First-principles data

- orthorhombic HgMnS₂ in Pmc2₁: r2SCAN+rVV10 (remark: not the ground state) volume of the conventional unit cell (8 atoms) 188.6 Å³, volume per atom 23.58 Å³